At the r²SCAN+rVV10 level, AlBaBi2 (Cmcm) shows an abs(CQ) for Al of 3.51 MHz and a highest ν_NQR(Al) of 1.05 MHz.

According to r²SCAN, Ge2KPt (Cmcm) has an abs(CQ) for Ge of 14.2 MHz and a highest ν_NQR(Ge) of 2.20 MHz.

According to r²SCAN, ordered Pd7Ga0.5Al0.5 (P4/mmm) has an abs(CQ) for Al of 1.70 MHz and a highest ν_NQR(Al) of 0.511 MHz.

According to r²SCAN, HfInSc6 (P4/mmm) has an abs(CQ) for In of 122 MHz and a highest ν_NQR(In) of 20.3 MHz.

At the r²SCAN level, As2MnRu (Pmn21) shows an abs(CQ) for Ru of 21.0 MHz and a highest ν_NQR(Ru) of 5.91 MHz.

According to r²SCAN+rVV10, BaS2SeZr (P4/mmm) has an abs(CQ) for Zr of 22.1 MHz, a highest ν_NQR(Zr) of 6.62 MHz, a main component Vzz of the EFG tensor at Se of 3.24 ×10²¹ V/m², an asymmetry parameter of the electric field gradient at Se of 0.00, a main component Vzz of the EFG tensor at S of -0.95 ×10²¹ V/m² and an asymmetry parameter of the electric field gradient at S of 0.77.

According to r²SCAN, barite-type CaO4S has an abs(CQ) for S of 0.645 MHz and a highest ν_NQR(S) of 0.326 MHz.

At the r²SCAN+rVV10 level, BiEuRb (P4/nmm) shows an abs(CQ) for Eu of 89.5 MHz, a highest ν_NQR(Eu) of 26.9 MHz, a main component Vzz of the EFG tensor at Bi of 12.1 ×10²¹ V/m², an asymmetry parameter of the electric field gradient at Bi of 0.00, an abs(CQ) for Bi of 123 MHz and a highest ν_NQR(Bi) of 20.5 MHz.